DFT results

Li2CeSbSe4 (I-4m2) was studied in DFT (r2SCAN), where its Fermi-level density of states g(EF) in the presence of SOC equals 0.33 per eV per atom.
Within DFT (r2SCAN), Ir5Cr3 (I4/mmm) is found to have a Fermi-level density of states g(EF) in the presence of SOC of 0.71 per eV per atom and a cohesive energy per atom with spin-orbit coupling (SOC) of 5.55 eV per atom.